First-principles data

Within SCAN, TlAgTe2 (space group I-4m2) is found to have a cell volume V (Z = 2) of 231.2 Å³ and a volume per atom of 28.90 Å³.
NaBi3S4 (space group C2/m, No. 12) was studied in r²SCAN+rVV10, where its volume of the unit cell (Z = 2) equals 388.8 Å³ and its volume per atom equals 24.30 Å³.
Within r²SCAN+rVV10, Cd3BeSe4 (space group I-42m, No. 121) is found to have a volume of the conventional unit cell (Z = 2) of 400.3 Å³.
Within Stillinger-Weber (force field), ordered Cd0.5Hg0.5S (space group F-43m, No. 216) is found to have a volume of the unit cell of 1599 Å³ and a number of atoms in the cell of 64.
Within HSE06, Mo3Au2 (space group I4/mmm) is found to have a unit-cell volume (Z = 2) of 163.6 Å³ and a volume per atom of 16.36 Å³.
InCl3 (indium(III) chloride) (space group C2/m, No. 12) was studied in r²SCAN, where its volume of the unit cell equals 453.4 Å³, its number of formula units Z equals 4 and its volume per atom equals 28.34 Å³.
CaV2SiO6 (space group C2) was studied in PBE+U, where its volume of the conventional unit cell equals 484.8 Å³ and its number of formula units Z equals 4.
Within r²SCAN, KRbPdO2 (space group C2/m) is found to have a volume of the unit cell (Z = 4) of 341.2 Å³.
wurtzite indium(III) phosphide (space group P63mc, No. 186) was studied in r²SCAN+D3(BJ), where its unit-cell volume (4 atoms) equals 101.5 Å³ and its volume per atom equals 25.37 Å³.
Within GGA-PBEsol, Ga2AlSb3 (space group P31m, No. 157) is found to have a unit cell volume (Z = 2) of 344.6 Å³ and a volume per atom of 28.71 Å³.
Within r²SCAN, C15 CaIr2 is found to have a unit cell volume (Z = 8) of 426.4 Å³ and a volume per atom of 17.77 Å³.
CaV4O10 (space group Pmm2, No. 25) was studied in r²SCAN+U, where its volume of the unit cell (15 atoms) equals 194.6 Å³.
Ta5ZrC3 (space group P3m1) was studied in GGA-PBEsol, where its cell volume equals 126.2 Å³ and its number of formula units Z equals 1.
HgSn2ZnSe4 (space group C2/m, No. 12) was studied in SevenNet-l3i5 (machine-learned potential) (remark: doubtful: it relaxed to a cell whose proportions differ from the given one's by over 8%), where its unit cell volume (16 atoms) equals 420.2 Å³.
Within r²SCAN+rVV10, PbHfS3 (space group Pnma, No. 62) is found to have a conventional cell volume (20 atoms) of 469.8 Å³ and a volume per atom of 23.49 Å³.
CaAuAs (space group P63mc, No. 186) was studied in GGA-PBEsol, where its volume of the conventional unit cell equals 130.3 Å³ and its number of formula units Z equals 2.